| crystal | space group | theory | remark | result |
|---|---|---|---|---|
| Li14Mn2S9 (lithium manganese sulfide) | P-3, No. 147 | r2SCAN | - | total spin moment per formula unit 0.00 μB |
| Ce4Rh12Si (cerium rhodium silicide) | Im-3m, No. 229 | r2SCAN | - | total spin moment per formula unit 0.00 μB |
| ScMnNi2P2 | Pmc21 | PBEsol | another spin order may be lower | magnetic moment 3.40 μB/formula unit |
| Pd5Au3 | Cmmm | r2SCAN | - | total magnetic moment 0.00 μB/formula unit |
| Po3Se4 | P3121, No. 152 | r2SCAN+rVV10 | - | magnetic moment 0.00 μB per formula unit |
| tetrataenite (NiFe) | - | PBEsol | - | total magnetic moment 3.25 μB per formula unit |
| MnCoBi3 intermetallic | Cmmm, No. 65 | optPBE-vdW | another spin order may be lower | magnetic moment 3.88 μB/formula unit |
| W2TcSbSe5 | Cm, No. 8 | optB86b-vdW | - | total spin moment 0.00 μB/formula unit |